Computed values

CoCu3(110) surface (space group P4/mmm, #123) (film thickness 3.5 Å) was studied in MEAM (force field), where its surface energy equals 1.47 J/m^2.
Within r2SCAN+rVV10, Ca3NPo(100) surface (space group Pm-3m, #221) is found to have a surface energy of 0.43 J/m^2.
The (110) surface of CsCl-type RhIn (space group Pm-3m) was studied in r2SCAN+rVV10, where its surface energy equals 1.46 J/m^2.
CsTlClI(110) surface (space group P4mm, #99) (film thickness 7.0 Å) was studied in PET-OMat-S (machine-learned potential), where its surface energy equals 0.06 J/m^2.
Within r2SCAN, Ba2Pd2Pb(31-1) surface (space group C2/c, #15) is found to have a surface energy of 0.55 J/m^2.
YIn3Te4(100) surface (space group Pm-3m, #221) was studied in r2SCAN+rVV10, where its surface energy equals 0.38 J/m^2.
Within RPBE, NiFe(11-20) surface (space group P-6m2, #187) (film thickness 4.9 Å) (remark: doubtful: it includes the strain energy of another functional's geometry) is found to have a surface energy of 2.18 J/m^2.
InGaSTe(100) surface (space group Pmn21, #31) (film thickness 8.2 Å) was studied in PET-OMAD-S (machine-learned potential), where its surface energy equals 0.24 J/m^2.